vdW-DF2 gives jalpaite (Ag3CuS2) an E_form of -0.14 eV per atom. DFT-r2SCAN predicts that tetragonal CIn2Ni6 (space group P4/mmm, #123) has a Ni 3d electron count per atom (filled states) of 8.8, a Ni 3d-band center vs. EF (occupied states) of -2.08 eV, an In 5s electron count per atom (filled states) of 1.2, an In 5s-band center vs. EF (occupied states) of -6.97 eV, an In 5p electron count per atom (filled states) of 2.4 and an In 5p-band center vs. EF (occupied states) of -4.14 eV. r²SCAN with spin–orbit coupling predicts that orthorhombic As2CdSr2 (space group Cmc21, #36) (remark: The undoped crystal's own electrons and holes change the coefficient by 10 μV/K or more up to 10¹⁸ per cm³ at 900 K, and the second set's often at heavier doping and lower temperature too. Those values hang on the gap, and on giving electrons and holes the same relaxation time. r2SCAN usually makes a gap too narrow. HSE06 gives these bands a gap of 1.19 eV) has an undoped Seebeck coefficient at 600 K of -481 μV/K and an undoped Seebeck coefficient at 900 K of -341 μV/K. DFT-PBEsol gives cubic Fe2Pt (space group Fm-3m, #225) a density of states within about 0.2 eV of the Fermi energy of 1.249 states/eV per atom, an average vF of 2.601 10⁵ m/s, a spin polarization near EF of -67.52 % and a maximum spin magnetic moment on a single atom of 2.999 Bohr magnetons. r²SCAN+D3(BJ) predicts that monoclinic CH7P7O4 (space group Pc, #7) (external pressure of 1.5 GPa) (remark: doubtful) has an electron effective mass of 2.03 m0. DFT-r2SCAN gives cubic TiW (space group Fd-3m, #227) a ZPE-induced relative change in equilibrium volume of 0.18 % of volume, a 300 K volume of 16.20 Å³ per atom, a crystal density (300 K) of 11.88 g/cm³, a static-lattice bulk modulus of 193 GPa, a bulk modulus B at 0 K of 192 GPa and a bulk modulus B at 300 K of 190 GPa. r²SCAN+rVV10 predicts that Ce3ScO4Br4 (space group Amm2) has a total magnetic moment per atom of 0.00 μB/atom. r²SCAN+U predicts that triclinic Ag2F6NiPd (space group P-1, #2) has an elastic constant C44 of 15.3 GPa, an elastic constant C55 of 15.8 GPa, an elastic constant C66 of 15.4 GPa, an elastic constant C14 of -5.1 GPa, an elastic constant C15 of 6.3 GPa and an elastic constant C16 of -8.5 GPa. mBEEF predicts that tetragonal Co2CuPd2 (space group I4mm, #107) has an average volume per atom of 12.7 Å³ per atom. DFT-HSE06 gives tetragonal Br4KPbRb (space group I4mm, #107) a calculated minimum vertical gap between the valence and conduction bands of 2.77 eV, a calculated band gap with SOC of 1.88 eV and a calculated Eg^dir (with SOC) of 1.88 eV. DFT-r2SCAN gives rhombohedral F6IrMg (space group R-3, #148) an average on-site force constant of Mg of 167 N/m, an average on-site force constant of Ir of 818 N/m and an average on-site force constant of F of 145 N/m. PET-OMAD-S+D3(BJ) (machine-learned potential) gives HfPt2S2Se4 (space group Cm) (remark: doubtful: it relaxed to a cell whose proportions differ from the given one's by over 8%) an E_form of -0.74 eV per atom.